Calculated properties

C16H6O8Pb2 (C2/m), mobile electrons by HSE06+SOC -> Seebeck coefficient α for a doping density of 1e+18/cm³ at 600 K -621 uV/K, Seebeck coefficient α for a doping density of 1e+19/cm³ at 600 K -423 uV/K, Seebeck coefficient α for a doping density of 1e+20/cm³ at 600 K -228 uV/K, Seebeck coefficient α for a doping density of 1e+21/cm³ at 600 K -78 uV/K
MgRu3Si2 (P4/mmm) by DFT-r2SCAN -> unscreened Drude plasma frequency ħω_p 6.25 eV, lowest principal unscreened plasma frequency 4.52 eV, total solar absorptance of an opaque surface 42 %, daylight transmittance of a 10 nm film 39 %, average interband ε₂ between 800 and 2500 nm 15
Rh2Cu (P-3m1), neutral antisite copper on the rhodium sublattice, calculated in a cell of 27 atoms by DFT-PBEsol -> electronic DOS in a window of about ±0.4 eV centered on the Fermi energy 1.183 states/eV per atom
CuAlS2 (103) covered by MgGeN2 (100) by r2SCAN+rVV10 -> work per unit area to separate the interface into two free surfaces 1.62 J m⁻², d_min (film–substrate) 1.76 Å, dipole-induced potential shift at the interface -1.81 eV
FeNi4 (I4/m) by RPA@PBEsol (remark: doubtful: it includes the strain energy of another functional's geometry) -> enthalpy of formation -0.05 eV per atom
ZrVNb2N4 (Pmm2) by MACE-MPA-0 (machine-learned potential) -> K_0 257 GPa
GeAs2Te4 (R-3m), indium substitutional on germanium, site fraction 1/4 by DFT-HSE06 -> calculated E_LUMO − E_HOMO 0.000 eV
AgGe2AsSe6 (C2/c), T/K = 300 by r2SCAN+rVV10 -> lattice thermal conductivity κ_L in the a direction 0.47 W/m·K, lattice thermal conductivity along [010] 0.28 W/m·K, lattice thermal conductivity along the c axis 0.59 W/m·K
PrN (100) covered by Ar (100), lattice match 2 by r2SCAN+rVV10 -> work per unit area to separate the interface into two free surfaces 0.136 J m⁻², d_min (film–substrate) 3.39 Å, dipole-induced potential shift at the interface -0.624 eV
TaW (Cmme) by DFT-r2SCAN -> K_0 253 GPa
RbFeO3 (R-3m) by DFT-r2SCAN -> electronic DOS in a window of about ±0.4 eV centered on the Fermi energy 0.364 states/eV per atom, maximum phonon frequency at Γ (simulation cell) 705.4 1/cm
ThPt2 (I4/mmm) by DFT-r2SCAN -> elastic modulus c11 238 GPa, elastic modulus c12 121 GPa, elastic modulus c13 118 GPa, elastic modulus c33 244 GPa, elastic modulus c44 70.4 GPa, elastic modulus c66 72.4 GPa
amorphous 64.9SiO2·24.3Y2O3·10.8Al2O3 by r2SCAN+rVV10 (remark: a learned potential made the glass) -> average Z*(Al) 2.81 e, average Z*(O) -1.90 e, average Z*(Si) 3.22 e, average Z*(Y) 3.64 e
C11H14Cl2O (P21) by r2SCAN+rVV10 -> ∂E_g/∂p -51.8 meV/GPa, calculated V(dE_g/dV) 0.57 eV, calculated V(∂E_g^dir/∂V) 0.41 eV, bulk modulus under hydrostatic loading 11.1 GPa
La2CoPd (Amm2) by DFT-r2SCAN -> shortest La–Co bond length 2.90 Å, shortest Co–Pd bond length 2.91 Å, shortest La–Pd bond length 3.01 Å
ThAl2 (10-10) (P6_3/mmc) by r2SCAN+rVV10 -> work function Φ 3.33 eV